formula  symmetry  theory  result
hexagonal cesium platinide  P63/mmc  PBE0  unit cell volume 237.6 Å³; number of atoms in the cell 6
awaruite (FeNi3)  -  DFT-r2SCAN  unit cell volume 43.39 Å³; number of formula units Z 1
triclinic CuC2NH2Br  P-1  r2SCAN+D3(BJ)  unit cell volume 185.9 Å³; number of atoms in the cell 14
trigonal GaInHf6N  P3m1  DFT-r2SCAN  unit cell volume 168.8 Å³; number of atoms in the cell 9
tetragonal Al5Ir2Co2Rh  P4/mmm  DFT-PBEsol  unit cell volume 125.1 Å³; number of atoms in the cell 10
Mn2Ir3Pd2  I4/mmm  DFT-r2SCAN  unit cell volume 200.2 Å³; number of atoms in the cell 14
monoclinic InSc2N3  C2/m  DFT-PBEsol  unit cell volume 278.5 Å³; number of atoms in the cell 24
orthorhombic NbTi3C4  Cmmm  DFT-r2SCAN  unit cell volume 167.4 Å³; number of atoms in the cell 16; volume per atom 10.46 Å³
willemite-II silicon nitride  -  PET-OMAD-S (machine-learned potential)  unit cell volume 269.4 Å³; number of formula units Z 4; volume per atom 9.621 Å³
orthorhombic Ir5Fe  Cmmm  DFT-r2SCAN  unit cell volume 167.0 Å³; number of formula units Z 2
cerussite (lead carbonate)  Pnma  DFT-r2SCAN  unit cell volume 269.6 Å³; number of atoms in the cell 20
rhombohedral Ga2In3As2Sb3  R3m  PBE+D3  unit cell volume (hexagonal axes, 30 atoms) 933.3 Å³
tetragonal Ge2W  I4/mmm  rMS-RPBEl  unit cell volume 90.37 Å³; number of atoms in the cell 6; volume per atom 15.06 Å³
orthorhombic Cd3LaMg2  Amm2  DFT-r2SCAN  unit cell volume (12 atoms) 296.6 Å³
LiAuC2  P-6m2  SevenNet-l3i5+D3(BJ) (machine-learned potential)  unit cell volume (Z = 1) 62.71 Å³; volume per atom 15.68 Å³
rhombohedral Al3PtPd3Ge  R3  PET-OMAD-S (machine-learned potential)  unit cell volume (hexagonal axes, 24 atoms) 346.7 Å³; volume per atom 14.45 Å³
tetragonal Zn2Hg2SeTe3  P-4m2  PBE0  unit cell volume (8 atoms) 242.9 Å³; volume per atom 30.36 Å³
Pt4Zn11Al  P-42m  DFT-r2SCAN  unit cell volume 223.8 Å³; number of atoms in the cell 16; volume per atom 13.99 Å³
trigonal PbGaIO6  P312  r2SCAN+rVV10  unit cell volume 122.6 Å³; number of formula units Z 1
D03 Ta3W  Fm-3m  MS-PBEl  unit cell volume (Z = 4) 273.9 Å³
spinel MnFe2O4  Fd-3m  DFT-r2SCAN  unit cell volume 605.4 Å³; number of formula units Z 8; volume per atom 10.81 Å³
orthorhombic InPd3As3  Pca21  r2SCAN+rVV10  unit cell volume 1001 Å³; number of formula units Z 8
ErZnGe  P63/mmc  DFT-r2SCAN  unit cell volume (Z = 4) 233.8 Å³; volume per atom 19.48 Å³
Co4SSe3  Pmn21  DFT-r2SCAN  unit cell volume 250.1 Å³; number of atoms in the cell 16; volume per atom 15.63 Å³